At the CHGNet 0.3.0 (machine-learned potential) level, Ti3VSi8 in C222, No. 21 shows a unit cell volume (Z = 2) of 330.3 Å³ and a volume per atom of 13.76 Å³.
At the DFT (r2SCAN) level, NbW3 in Fm-3m, No. 225 shows a unit cell volume (Z = 4) of 261.0 Å³ and a volume per atom of 16.31 Å³.